Simulation summary

Q: What does r2SCAN give for K3RbNa2Ir2Br12 (Cm) (remark: doubtful: it includes the strain energy of another functional's geometry)?
A: The energy of mixing ΔE_mix (reference states: Rb2NaIrBr6 and K2NaIrBr6, both in space group P-3m1) is -0.014 meV atom⁻¹.